r²SCAN predicts that P substituting for N (next to 1 Ge and 2 Si) in GeSiN2O (Pmm2) (1 in 16) (remark: doubtful: the cell isn't fully relaxed) has a substitution energy of 2.61 eV. r²SCAN+rVV10 with HSE06 band edges predicts that a vanadium-on-cadmium substitution in Cd3SSe2 (Cc) (Wyck. 4a, frac. coords. 0 0.08 0) has a transition level above valence band (+1/0) of 1.49 eV and a transition level below conduction band (+1/0) of 0.20 eV. r²SCAN gives Cd3Cs4F12Rb (Im-3m) a site moments (Cd) of 0.08 μB. r²SCAN+rVV10 predicts that spinel Gd2MgSe4 has a field gradient Vzz (Gd) of 1.98 ×10²¹ V/m², a field gradient's asymmetry (Gd) of 0.01, a quadrupole coupling size (Gd) of 60.9 MHz, a highest NQR line (Gd) of 30.5 MHz, a field gradient Vzz (Mg) of 0.00 ×10²¹ V/m² and a field gradient Vzz (Se) of 6.98 ×10²¹ V/m².